Task: estimate the PBEsol result for ordered Cs$_{0.5}$Rb$_{0.5}$MgAs [P4mm, #99].
Answer: elastic stiffness c13 12.55 GPa, elastic stiffness c33 25.84 GPa, elastic stiffness c44 11.08 GPa, Poisson's ratio (Hill) 0.210, longitudinal sound velocity v$_{l}$ (polycrystalline) 3.332 km s⁻¹ and transverse wave speed c$_{T}$ in a polycrystalline solid 2.018 km s⁻¹

Task: estimate the HSE03 result for ordered BaS$_{0.25}$Se$_{0.75}$ [P4/mmm, #123].
Answer: elastic stiffness c13 15.28 GPa, elastic stiffness c33 87.13 GPa, elastic stiffness c44 17.23 GPa, Poisson's ratio (Hill) 0.252, longitudinal sound velocity v$_{l}$ (polycrystalline) 3.836 km s⁻¹ and transverse wave speed c$_{T}$ in a polycrystalline solid 2.208 km s⁻¹

Task: estimate the PBEsol result for YIn$_{3}$C$_{3}$ [P6$_{3}$/mmc, #194].
Answer: elastic stiffness c13 57.24 GPa, elastic stiffness c33 188.9 GPa, elastic stiffness c44 75.65 GPa, Poisson's ratio (Hill) 0.227, longitudinal sound velocity v$_{l}$ (polycrystalline) 5.754 km s⁻¹ and transverse wave speed c$_{T}$ in a polycrystalline solid 3.418 km s⁻¹